Calculated properties

Task: estimate the HSE06 result for AlCaHfIr2 in I-4m2, no. 119.
Answer: calculated electronic band gap 0.00 eV

Q: What does r2SCAN give for GaIr2SbTa2 in I-42d, no. 122 (remark: signs depend on the cell's orientation)?
A: The r41 is 1.66 pm/V and the r63 is 1.59 pm/V.

Q: What does PBEsol give for InGa3Sb4 in P3m1?
A: The minimum optical phonon frequency ω_min at the Γ point (imaginary modes negative) is 29.09 cm-1, the average lattice thermal conductivity at 300 K is 10.33 W/(m·K), the lattice thermal conductivity perpendicular to the c axis at 300 K is 11.37 W/(m·K) and the lattice thermal conductivity (κ_xx + κ_yy + κ_zz)/3 at 300 K with one isotope per element is 10.46 W/(m·K).

Q: What does PBEsol give for AlB2Mn2 MAB phase (biaxially strained by +2% in the (001) plane)?
A: The minimum optical phonon frequency ω_min at the Γ point (imaginary modes negative) is 211.0 cm-1.

Q: What does r2SCAN give for AlC2Hf7N2 in Pmm2, no. 25 (at a pressure of 12 GPa)?
A: The atomic volume is 14.4 Å^3/atom.

Q: What does r2SCAN give for La3Cu3Ga2 in Cmcm?
A: The Ga 4s electron count per atom (filled states) is 1.2, the occupied Ga 4s band center relative to the Fermi level is -6.24 eV, the Ga 4p electron count per atom (filled states) is 2.4 and the occupied Ga 4p band center relative to the Fermi level is -1.95 eV.

Q: What does r2SCAN give for amorphous Al50Sr38La12 oxide (remark: a learned potential made the glass)?
A: The dielectric constant κ (static) is 12.358.

Task: estimate the r2SCAN+SOC result for YCuSnSeS2 in Cmcm.
Answer: magnitude of the valence-band spin splitting 0.00 meV, VB spin-splitting coefficient α 0.00 eV Å, SOC-induced conduction-band spin splitting 0.00 meV and conduction-band spin-splitting constant α 0.00 eV Å